Computed values

According to r2SCAN, a configurationally random alloy of SrSn₀.₆₂₅Hf₀.₃₇₅O₃ (I4/mcm, #140) (remark: The cell didn't keep the structure that is given, since the atoms of one kind of site moved 0.32 Å together, so its values are those of a distorted form) has a mixing enthalpy of -10.3 meV atom⁻¹, an enthalpic interaction parameter of -0.220 eV per shared site, a mass density of 6.85 g cm⁻³ and a volume in excess of the Vegard's law prediction of 0.1 %.
According to r2SCAN, a configurationally random alloy of Y₄.₅Sc₁.₅WO₁₂ (R-3, #148) has a mixing enthalpy of 10.1 meV atom⁻¹, an enthalpic interaction parameter of 0.170 eV per shared site, a mass density of 5.67 g cm⁻³ and a volume in excess of the Vegard's law prediction of 0.5 %.
According to r2SCAN, a configurationally random alloy of Ag₀.₀₃₃Sr₀.₉₆₇O (Fm-3m, #225) has a mixing enthalpy of 5.5 meV atom⁻¹, an enthalpic interaction parameter of 0.341 eV per shared site, a net spin moment ms of 0.02 μB per atom, a mass density of 5.08 g cm⁻³ and a volume in excess of the Vegard's law prediction of 0.3 %.
According to r2SCAN, a configurationally random alloy of Ir₀.₅₀₈Ni₀.₄₉₂ (Fm-3m, #225) has a mixing enthalpy of 34.8 meV atom⁻¹, an enthalpic interaction parameter of 0.139 eV per shared site, a net spin moment ms of 0.47 μB per atom, a mass density of 16.63 g cm⁻³ and a volume in excess of the Vegard's law prediction of 2.7 %.
According to r2SCAN, a random alloy of Ga0.9Sc0.1TaO4 (P2/c) has a mixing enthalpy of 3.6 meV atom⁻¹, an enthalpic interaction parameter of 0.238 eV per shared site, a mass density of 8.07 g cm⁻³ and a volume in excess of the Vegard's law prediction of 0.0 %.